Simulation summary

[r2SCAN+rVV10] InSe [C2/m, No. 12]: Pugh's ductility index (B/G) = 2.53, speed of longitudinal sound waves = 2.68 km s⁻¹, shear wave velocity = 1.36 km s⁻¹, mean sound velocity vm = 1.53 km s⁻¹, Debye temperature θD = 147 K, κL,min = 0.31 W/mK; vs experiment: InSe (hexagonal): Debye temperature 190 K
[r2SCAN+rVV10 with HSE06 band edges] C8H14ClGaN6S2 [P-1, No. 2], point defect V_N, Wyck. 2i, x/a = 0.2, y/b = 0.93, z/c = 0.91: (+1/0) defect level above the top of the valence band = 0.64 eV, (+1/0) defect level below the bottom of the conduction band = 1.63 eV
[r2SCAN+rVV10] AgOCN [P21/m]: average net Bader charge per Ag atom = 0.65 e, average net Bader charge per C atom = 2.07 e, average net Bader charge per O atom = -1.26 e, average net Bader charge per N atom = -1.47 e
[r2SCAN+U] V4GaCu3O14 [P1, No. 1]: μ0M = 0.081 T
[r2SCAN] Gd5Ba2Sb3Te4(01-13) [P3m1, No. 156]: surface energy = 0.56 J m⁻²
[r2SCAN] Ac2YK3O6 [C2/m, No. 12]: energy separation ΔE to the next valence band = 0.00 eV
[r2SCAN] Y2Au2Sn [P42/mnm]: hyperbolic bandwidth = 0.00 eV, average interband ε₂ between 800 and 2500 nm = 40
[r2SCAN] Ni2Si/Si(111) metal-semiconductor junction, with W segregation: interface energy per unit area = 0.68 J m⁻²
[r2SCAN+rVV10 shifted to the HSE06 gap] VRbCl6 [C2/m, No. 12]: calculated blueshift of the absorption onset from the bandgap = 0.07 eV, energy at which direct absorption first reaches 10 per micrometre = 2.03 eV, direct optical absorption coefficient α at λ = 589 nm = 13 per μm, ideal PCE at 0.5 μm absorber thickness (direct transitions only) = 25.3 %
[r2SCAN] B1 MgO: root-mean-square displacement of Mg along one axis at 0 K = 0.047 Å, root-mean-square displacement of O along one axis at 0 K = 0.050 Å
[PET-MAD-S 1.6 (machine-learned potential)] Be4RbAs3 [P4/mmm, No. 123]: atomic volume = 17.9 A^3/atom
[PBEsol+DMFT] TaVP2 [P-3m1, No. 164]: largest paramagnetic-state d-shell local moment at long times = 0.298 μB, largest instantaneous d-shell moment m_inst = 1.894 μB, quasiparticle mass renormalisation = 1.254